compound, space group, system, experimental value, theory, remark, result
stannite Cu2ZnGeS4, I-42m, Cu 2p3/2 core level, -, DFT-HSE06, -, binding energy from the valence band top 929.61 eV
FeAlN2, "I-42d, #122", -, -, DFT-r2SCAN, -, density 4.26 g/cm³; cohesive energy 5.29 eV/atom
gupeiite (Fe3Si), -, -, "saturation moment per atom = 1.27 μB (D0_3, 6.5 K, bulk, prepared at 800 C)", DFT-r2SCAN, -, net magnetic moment 1.64 μB/atom
C15 LaRu2, "Fd-3m, #227", -, -, "PET-OMat (a learned potential that was trained on PBE), at its own relaxed structure and not DFT's", -, formation energy -0.09 eV/atom
Zr4Al11Ge, "Pmmm, #47", -, -, DFT-r2SCAN, -, plasma energy 4.3 eV; root mean square Fermi speed 0.64 ×10⁶ m/s; coupling weighted logarithmic mean phonon energy 23 meV; coupling weighted root mean square phonon energy 27 meV; lambda times mean square phonon energy 210 meV²; phonon energy below which half of lambda lies 23 meV
K3FeS3, "P21/c, #14", -, -, DFT-HSE06, -, computed band gap 2.89 eV
In0.1875Ga0.8125As/In0.4375Al0.1875Ga0.375As on GaAs(001), -, -, -, HSE06 with spin–orbit coupling, -, electron barrier from the first layer into the second 0.0151 eV; hole barrier from the first layer into the second 0.0239 eV; computed first layer's gap 1.03 eV; computed second layer's gap 1.07 eV
V2CoGa, Immm, -, -, optB86b-vdW, doubtful: it includes the strain energy of another functional's geometry, formation energy -0.25 eV/atom